Computed values

According to r²SCAN+U, CuV$_{2}$(PO$_{4}$)$_{3}$ [C2] has a number of 3d electrons per copper atom in filled states of 9.5, a mean energy of the filled copper 3d states measured from the Fermi level of -1.68 eV, a number of 3d electrons per vanadium atom in filled states of 2.9, a mean energy of the filled vanadium 3d states measured from the Fermi level of -4.03 eV, a number of 3p electrons per phosphorus atom in filled states of 1.0 and a mean energy of the filled phosphorus 3p states measured from the Fermi level of -7.09 eV. According to r²SCAN, Ti$_{2}$IrPd [P4/mmm] has a number of 3d electrons per titanium atom in filled states of 2.8, a mean energy of the filled titanium 3d states measured from the Fermi level of -2.19 eV, a number of 5d electrons per iridium atom in filled states of 7.9, a mean energy of the filled iridium 5d states measured from the Fermi level of -3.59 eV, a number of 4d electrons per palladium atom in filled states of 9.3 and a mean energy of the filled palladium 4d states measured from the Fermi level of -3.74 eV.